At the r²SCAN level, indium niobium oxide (InNbO3) (#148) shows a mass density of 4.80 g cm⁻³, an energy relative to the most stable decomposition products of 61 meV atom⁻¹ and a cohesive energy E_c of 5.76 eV/atom. At the r2SCAN+D3(BJ) level, Ti2SnS5Te (#1) shows a mass density of 4.112 g cm⁻³, a mean distance to the closest neighbouring atom of 2.452 angstrom, an a-axis length of 6.117 angstrom, a cell length b of 6.293 angstrom, a c-axis lattice parameter of 6.970 angstrom and a ⟨d⟩ from the Ti site to its 5 NNs of 2.428 angstrom. According to r²SCAN, calcium aluminum nitride (Ca3Al3N5) (#2) has a mass density of 3.10 g cm⁻³, an energy relative to the most stable decomposition products of -6 meV atom⁻¹ and a cohesive energy E_c of 5.12 eV/atom. At the r2SCAN+rVV10 level, BaAl2O(BO3)2 (#155) shows a mass density of 3.05 g cm⁻³, an energy relative to the most stable decomposition products of 45 meV atom⁻¹ and a cohesive energy E_c of 6.60 eV/atom.